First-principles data

When intermetallic Mn2RhAu (I4/mmm) is calculated with r2SCAN, the ρ_calc is 11.45 g/cm³, the E_hull (compound itself excluded from the hull) is -55 meV atom⁻¹, the atomisation energy per atom is 4.27 eV/atom and the D(EF) is 0.10 per eV per atom.
When rutile RhO2 (at 3 gigapascals) is calculated with PBEsol, the lattice constant a is 4.446 Å, the lattice constant c is 3.072 Å, the ρ_calc is 7.377 g/cm³, the avg. NN distance rNN is 1.931 Å, the shortest center-to-vertex distance in the Rh coordination polyhedron is 1.931 Å and the longest Rh–X distance (X = first-shell neighbor) is 1.957 Å. When RhO2 (rutile, P42/mnm) at ambient pressure is measured, a = 4.486, c = 3.088 Å. When RhO2 (tetragonal, P42/mnm) at ambient pressure is measured, the density is 7.2 g/cm³ (298 K).
We ran r2SCAN on K3W2Co4As6 (I4/mmm) and found that its ρ_calc is 6.40 g/cm³, its atomisation energy per atom is 3.97 eV/atom and its D(EF) is 0.246 per eV per atom.
We ran GW (G0W0@PBE) on GaBP2 (P3m1) (+3% (0001) biaxial strain, out-of-plane dimension fixed) and found that its theoretical band gap Eg is 1.28 eV.
We ran PBE0 on LiAl(SO4)2 (Cm) and found that its theoretical band gap Eg is 8.62 eV.
We ran PBE on the (110) surface of B2 RhAl (Pm-3m) (t_film = 8.5 Å) and found that its γ_surf is 1.82 J m-2.
When K2CaZn2Te4 (C2/m) is calculated with r2SCANh, the ΔEf is -1.17 eV/atom.
When Ni8Bi8SI (P4) is calculated with PBE, the ΔEf is -0.15 eV/atom.